1. Cu3Se2 on a 3C-SiC(100) substrate: DFT-r2SCAN interfacial energy 1.02 J/m²
2. Mo8P5 on a GaAs(100) substrate: DFT-r2SCAN interfacial energy 1.24 J/m²
3. NiSi2 on a Si(110) substrate: DFT-r2SCAN interfacial energy 0.88 J/m²
4. ZrC on In2AsP(110): DFT-r2SCAN interfacial energy 0.239 J/m²
5. CaSi on a Si(100) substrate, with Ti segregation: DFT-r2SCAN interfacial energy 0.45 J/m²
6. Zn on a Ge(110) substrate: DFT-r2SCAN interfacial energy 0.73 J/m²
7. TiSi on Si(110), with segregated Ga: DFT-r2SCAN interfacial energy 1.25 J/m²
8. IrSi on a Si(100) substrate, with Pd segregation: DFT-r2SCAN interfacial energy 0.98 J/m²